Computed values

SmPO4 [P21/c], at 300 K by r²SCAN => percentage ratio of third-order to harmonic forces under classical thermal sampling 13, percentage of the inverse lifetime of heat-carrying phonons due to four-phonon collisions 7, 100 × κ_C/(κ_P + κ_C) 9